VB (I41/amd) / r2SCAN meta-GGA / conventional cell volume (Z = 8) 143.7 Å³
Ni2CuSn (P4/mmm, #123) / r2SCAN meta-GGA / unit cell volume 51.79 Å³ / number of atoms in the cell 4
Ti4FeAu (P4/mmm, #123) / SevenNet-0 (machine-learned potential) / unit cell volume (Z = 1) 93.92 Å³
Sc2CuSb4 (P-4m2, #115) / r2SCAN+rVV10 / unit-cell volume (Z = 1) 159.7 Å³ / volume per atom 22.82 Å³
K2BeSiS4 (C2, #5) / r2SCAN meta-GGA / volume of the conventional unit cell (Z = 2) 390.4 Å³ / volume per atom 24.40 Å³
ordered Ga0.5Al0.5Sb (Pmn21, #31) / MACE-MPA-0+D3(BJ) (machine-learned potential) / volume of the conventional unit cell (8 atoms) 230.4 Å³ / volume per atom 28.80 Å³
Sc2SiTe (R-3m, #166) / HSE06 hybrid DFT / unit cell volume (hexagonal axes, 12 atoms) 276.1 Å³
BaSr2Ga (I4/mmm, #139) / r2SCAN meta-GGA / cell volume 708.6 Å³ / number of formula units Z 4
Nb5Mo3 (Pmm2) / r2SCAN+SOC / conventional cell volume 135.9 Å³ / number of atoms in the cell 8
BiMg2O2(PO4) (Cmcm) / r2SCAN+rVV10 / volume of the unit cell (40 atoms) 486.0 Å³
B1 YS / r2SCAN meta-GGA / conventional cell volume (8 atoms) 168.6 Å³
Sm4GaSbS9 (Aea2) / PBE0 / unit-cell volume (Z = 8) 2753 Å³